Calculated properties

At the hybrid DFT (HSE06) level, Cr2NiSn3 [Cmmm, No. 65] (remark: doubtful) shows a DOS spin polarization near E_F of 3.36 %.

According to DFT (r2SCAN), Ti2NiZn3 [P6/mmm, No. 191] has an average net Bader charge per Ti atom of 1.24 e, an average net Bader charge per Ni atom of -0.80 e and an average net Bader charge per Zn atom of -0.56 e.

According to OFR2, Ba3LaCu4 [P4/mmm, No. 123] has a DOS near E_F (about ±0.2 eV) of 0.954 states/eV per atom.

According to hybrid DFT (HSE06), CsNa2VO4 [I-42m, No. 121] has an average electron effective mass of 1.58 m_0.

At the DFT (r2SCAN) level, Ag5SbO4S [P4/nmm, No. 129] shows a theoretical direct gap E_g,dir of 0.527 eV.

At the DFT (r2SCAN) level, VW3CN3 [P-6m2, No. 187] shows a mass density of 13.84 g/cm³, an average nearest-neighbor distance of 2.151 angstrom, a cell parameter a of 5.706 angstrom, a c of 2.793 angstrom and a ⟨d_NN⟩ (V site, 6-fold coordination) of 2.137 angstrom.

According to DFT (r2SCAN), Zn3In2Ga4 [Fmmm, No. 69] has a distance between nearest zinc atoms of 2.42 angstrom, a distance between nearest gallium atoms of 2.67 angstrom and a shortest Zn–In distance of 2.89 angstrom.

At the DFT (r2SCAN) level, Ti7Al6 [R-3m, No. 166] shows a hyperbolic spectral bandwidth Δ(ħω) of 0.00 eV and a mean imaginary part of the interband dielectric function from 800 to 2500 nm of 44.

At the DFT (r2SCAN) level, Ag7Zn2Sn2 [Cm, No. 8] shows an average QTAIM atomic volume of Ag of 18.5 Å³, an average QTAIM atomic volume of Zn of 14.3 Å³ and an average QTAIM atomic volume of Sn of 21.7 Å³.

At the DFT (r2SCAN) level, Y2RhPt5 [Pbam, No. 55] shows a ρλ product along the least favorable axis of 12.3 ×10⁻¹⁶ Ω m².

According to DFT (r2SCAN), the (110) surface of B2 IrAl [Pm-3m, No. 221] has a surface formation energy of 1.97 J/m^2.

At the r2SCAN+rVV10 level, ordered Ge0.75Si0.25H [P3m1, No. 156] shows a V/N of 16.9 Å^3/atom.

At the DFT (r2SCAN) level, Ag2RbPS4 [I-42m, No. 121] shows a wavenumber of the lowest-lying optical phonon at the Brillouin zone centre (negative if imaginary) of 23.18 cm-1, an average high-frequency dielectric constant of 5.312, a n_avg (long-wavelength limit, mean over directions) of 2.305 and an extraordinary minus ordinary refractive index of -0.133.

At the TM level, Ta4Nb4Co [I4/mmm, No. 139] (remark: doubtful: it includes the strain energy of another functional's geometry) shows an enthalpy of formation of 0.01 eV per atom.

At the hybrid DFT (HSE06) level, CuAlCOCl4 [P-1, No. 2] shows an electronic contribution to the dielectric constant of 2.64, a refractive index n of 1.62, a birefringence of 0.048, an electronic zero-frequency reflectivity R(0) of 0.057 and a high-frequency polarizability α_∞ of 15.3 Å³ per formula unit.

According to hybrid DFT (HSE06), Li5TcN4 [Pmmn, No. 59] has a theoretical electronic band gap of 3.34 eV.

At the DFT (r2SCAN) level, YScNi2 [P4/mmm, No. 123] shows a shear modulus of 42.0 GPa, a modulus of elasticity of 111 GPa, a Poisson's ratio of 0.32, a mass density of 6.03 g/cm³, a bulk modulus −V(∂P/∂V) of 101 GPa and an elastic anisotropy index Aᵁ of 0.09.

At the DFT (r2SCAN) level, Ca6Pt5Au [Immm, No. 71] shows a 400–700 nm absorption cross section per volume of a sphere in water in the small-particle limit of 28 μm²/μm³ and a 700–1350 nm absorption cross section per volume of a sphere in water in the small-particle limit of 3.1 μm²/μm³.

At the r2SCAN+rVV10 level, BaCaNiGa [R3m, No. 160] shows a magnetic moment of 0.00 μ_B/atom.

According to r2SCAN+rVV10 with HSE06 band edges, a vacancy on the Mg sublattice in AgMg2InSe4 [Cm, No. 8] (Wyckoff position 2a at (0.23, 0, 0.58), chemical potentials most favourable to the defect) has an E_form (E_F at midgap) of 1.08 eV.

At the r2SCAN+rVV10 level, ordered MoS0.5Te1.5 [P-3m1, No. 164] ((0001)-plane biaxial strain: -3%, cell clamped out of plane) (remark: without LO-TO splitting) shows a highest optical phonon frequency at Γ of 418 cm-1.

According to r2SCAN+rVV10 with HSE06 band edges, a Se-on-Zn antisite in ordered Cd0.8Zn0.2Se [R3m, No. 160] has a charge-state transition level (+/0) referenced to the VBM of 0.29 eV, a charge-state transition level (+/0) under the CBM of 1.28 eV, a charge-state transition level (0/-) referenced to the VBM of 1.48 eV and a charge-state transition level (0/-) under the CBM of 0.09 eV.

At the DFT-PBEsol level, a neutral vacancy on the Nb sublattice (site 1 of 5) in Nb14ZnSn [P4/mmm, No. 123] (32-atom host supercell, chemical potentials taken from the elemental phases) shows a defect formation enthalpy ΔH_f of 2.08 eV.

According to PET-OMAD-S (machine-learned potential), BCT-ZnO (under uniaxial strain of +2.4% in the [001] direction, other dimensions fixed) has an E_strained − E_unstrained of 5.052 meV atom⁻¹ and an applied uniaxial stress (σ > 0 for tension) of 5.405 GPa.

At the r2SCAN+rVV10 level, Cs2HgZn2Se4 [C2/m, No. 12] shows a 5p-projected electron count per Cs site in the occupied bands of 6.0, a barycentre of the filled part of the Cs 5p band referenced to the valence band edge E_v of -8.84 eV, a 5d-projected electron count per Hg site in the occupied bands of 10, a barycentre of the filled part of the Hg 5d band referenced to the valence band edge E_v of -6.67 eV, a 3d-projected electron count per Zn site in the occupied bands of 10 and a barycentre of the filled part of the Zn 3d band referenced to the valence band edge E_v of -6.76 eV.

At the r2SCAN+U level, MgFeF5 [P21/c, No. 14] shows a hole effective mass along the a axis of 11 m_0 and a hole effective mass along the b axis of 15 m_0.

According to PET-OMat-S (machine-learned potential), Hf3ZrBi2P2 [P3m1, No. 156] has a bulk modulus of 111 GPa.

According to r2SCAN + SOC, electron transport in Tl2CdGeTe4 [I-42m, No. 121] (remark: The undoped crystal's own electrons and holes change the coefficient by 10 μV/K or more up to 10¹⁸ per cm³ at 600 K and up to 10¹⁹ at 900 K, and the second set's often at heavier doping and lower temperature too. Those values hang on the gap, and on giving electrons and holes the same relaxation time. r2SCAN usually makes a gap too narrow. HSE06 gives these bands a gap of 0.59 eV) has a Seebeck coefficient at 300 K and a carrier concentration of 1e+18 cm⁻³ of -472 μV/K, a Seebeck coefficient at 300 K and a carrier concentration of 1e+19 cm⁻³ of -279 μV/K, a Seebeck coefficient at 300 K and a carrier concentration of 1e+20 cm⁻³ of -120 μV/K and a Seebeck coefficient at 300 K and a carrier concentration of 1e+21 cm⁻³ of -35 μV/K.

According to DFT (r2SCAN), BaFe2Ga9 [P6/mmm] has a plasma energy ħω_p of 2.33 eV, an RMS Fermi velocity of 4.34 ×10⁵ m/s, a λ × ρ_0 of 50.3 ×10⁻¹⁶ Ω m², a min. plasma freq. of 2.13 eV, a plasma frequency along the direction where it is highest of 2.67 eV and a figure of merit ρλ along the optimal transport axis of 31.4 ×10⁻¹⁶ Ω m².

At the DFT (r2SCAN) level, Pt2PdNi6 [P42/mnm, No. 136] shows a wavenumber of the lowest-lying optical phonon at the Brillouin zone centre (negative if imaginary) of 67.45 cm-1.

According to DFT (r2SCAN), Ni5PtZn6 [Cmmm, No. 65] has an average net Bader charge per Ni atom of -0.19 e, an average net Bader charge per Pt atom of -0.94 e and an average net Bader charge per Zn atom of 0.31 e.

At the DFT (r2SCAN) level, FeSi-type OsSi shows an α_e of 0.411, a polaronic binding energy of a conduction electron of 21 meV, an electron effective mass including polaronic renormalisation of 1.9 m_0, an α_h of 0.289, a hole polaron stabilization energy of 15 meV and a polaron-renormalized hole effective mass of 1.0 m_0.